At the r²SCAN level, SrP in C2/m shows a cell volume (Z = 4) of 212.9 Å³.

According to HSE06+D3(BJ), Pt₂PdSe₆ in P-31m has a cell volume of 170.0 Å³, a number of formula units Z of 1 and a volume per atom of 18.88 Å³.

According to r²SCAN, TaRh₇ in P4/mmm has a cell volume (8 atoms) of 113.1 Å³.

At the PBEsol level, Mg₂HgZnTeS₃ in Cm shows a cell volume of 390.9 Å³, a number of formula units Z of 2 and a volume per atom of 24.43 Å³.

At the r²SCAN level, La2ScAl3 in R-3m shows a cell volume (hexagonal axes, 18 atoms) of 439.2 Å³ and a volume per atom of 24.40 Å³.

According to r²SCAN, Cs₄BiNbI₁₂ in R-3m has a cell volume (hexagonal axes, 54 atoms) of 2537 Å³.

At the PBE+D3(BJ) level, W3S5Se in Cm shows a cell volume (18 atoms) of 320.3 Å³ and a volume per atom of 17.80 Å³.

At the r2SCAN+rVV10 level, TiMn₃RuP₄ in P2₁/m shows a cell volume of 261.4 Å³ and a number of atoms in the cell of 18.

At the SCAN level, Ba₂Ag₂Te₃ in C2/m shows a cell volume of 936.3 Å³, a number of atoms in the cell of 28 and a volume per atom of 33.44 Å³.

At the WC level, HfNbSi₂As₂ in P4mm shows a cell volume (6 atoms) of 99.88 Å³ and a volume per atom of 16.65 Å³.

At the vdW-DF3-opt2 level, Cs₂KRbAg₂Sb₂ in Pm shows a cell volume of 304.1 Å³ and a number of formula units Z of 1.

According to PET-OMat-S (machine-learned potential), LiCrTe₂ in R-3m has a cell volume (hexagonal axes, Z = 3) of 348.3 Å³ and a volume per atom of 29.03 Å³.

At the PBEsol level, Co4NiCu in P3m1 shows a cell volume of 63.17 Å³ and a number of atoms in the cell of 6.

According to vdW-DF, CdTaO₃ in Pm-3m has a cell volume of 66.43 Å³ and a number of formula units Z of 1.

According to GFN1-xTB (tight binding), zinc blende GaP has a cell volume of 180.3 Å³ and a number of atoms in the cell of 8.

According to PBEsol, TiMo2Ga2 in P4/mbm has a cell volume (Z = 2) of 150.5 Å³ and a volume per atom of 15.05 Å³.